Computed values

We ran r2SCAN meta-GGA on the NiSi₂/GaAs (110) interface and found that its interfacial energy γ is 0.93 J/m^2.
We ran r2SCAN meta-GGA on Ta on BeTe(001) and found that its interfacial energy γ is 1.14 J/m^2.
When the Ir/AlGaN₂ (0001) interface is calculated with r2SCAN meta-GGA, the interfacial energy γ is 1.41 J/m^2.
When the TiSi₂/Si (111) interface, with H segregation is calculated with r2SCAN meta-GGA, the interfacial energy γ is 1.34 J/m^2.
When PdCu3 on 6H-SiC(000-1) is calculated with r2SCAN meta-GGA, the interfacial energy γ is 1.22 J/m^2.
When the Pd₃B/AlP (110) interface is calculated with r2SCAN meta-GGA, the interfacial energy γ is 0.30 J/m^2.